Calculated properties

According to DFT (r2SCAN), B₂CNi₂Pr in I4/mmm, No. 139 has a DOS at EF of 0.35 per eV per atom.
At the r²SCAN+rVV10 shifted to the HSE06 gap level, As₆In₂Sr₅ in Pbam, No. 55 shows a refractive index in the long-wavelength limit of 3.10, an electronic contribution to the dielectric constant of 9.61, a 589 nm refractive index of 3.60, an optical birefringence (λ → ∞) of 0.272, a double refraction for 589 nm light of 0.170 and a direct absorption edge (α = 1 μm⁻¹) of 1.31 eV.
According to HSE06 with spin–orbit coupling, holes in AlTaO4 in Pnc2 has a 600 K Seebeck coefficient when doped to 1e+18 carriers per cubic centimeter of 717 uV/K, a 600 K Seebeck coefficient when doped to 1e+19 carriers per cubic centimeter of 519 uV/K, a 600 K Seebeck coefficient when doped to 1e+20 carriers per cubic centimeter of 322 uV/K and a 600 K Seebeck coefficient when doped to 1e+21 carriers per cubic centimeter of 141 uV/K.
At the hybrid DFT (HSE06) level, O₆PtSr₂Y in Fm3̄m, No. 225 shows a calculated energy gap for one spin direction of 4.50 eV.
According to DFT (r2SCAN), Nb6WMn in I4/mmm has a shortest Nb–Mn distance of 2.79 Å, a shortest Nb–W distance of 2.79 Å and a distance between nearest niobium atoms of 2.82 Å.
According to HSE06 with spin–orbit coupling, CdHg₃S₄ in I4̄2m, No. 121 has an intrinsic carrier density at 600 K of 6.4e+15 cm^-3 and an intrinsic carrier density at 900 K of 1.8e+17 cm^-3.
At the DFT (r2SCAN) level, Ag₈Al₂Zn₃ in C2/m, No. 12 shows a hyperbolic window width of 0.00 eV and a ⟨ε2^inter⟩ (800–2500 nm) of 51.
At the r²SCAN with HSE06 band edges level, Mg on Sc's site in calcite-type ScBO3 in R-3c (remark: further charges may be stable) shows a no. of unpaired electrons for defect charge 0 of 1 and a no. of unpaired electrons for defect charge -1 of 0.00.